| compound | space group | method | result |
|---|---|---|---|
| TiAs2 (titanium diarsenide) | #58 | r2SCAN meta-GGA | elastic modulus c11 214 GPa; elastic modulus c12 59.4 GPa; elastic modulus c13 63.8 GPa; elastic modulus c22 210 GPa; elastic modulus c23 70.5 GPa; elastic modulus c33 204 GPa |
| MoGaO4F | #129 | r2SCAN meta-GGA | elastic modulus c11 233 GPa; elastic modulus c12 82.9 GPa; elastic modulus c13 62.4 GPa; elastic modulus c33 135 GPa; elastic modulus c44 39.8 GPa; elastic modulus c66 50.9 GPa |